Crystal	Space group	Method	Result
La1 O9 V3	P2<sub>1</sub>/m	r²SCAN	static dielectric constant ε<sub>0</sub> 14
Ba3 Cr1 O5	I4/mcm	r²SCAN+U	splitting between the top valence band and the next same-spin band 0.08 eV